Computed values

Compound  Symmetry  Method  Result
SrMg2Cl6  P-31m  r²SCAN+rVV10  unit-cell volume 223.7 Å³; number of formula units Z 1
Cs₂AgBiBr₆ double perovskite  -  vdW-DF3-opt2  unit-cell volume (40 atoms) 1423 Å³; volume per atom 35.58 Å³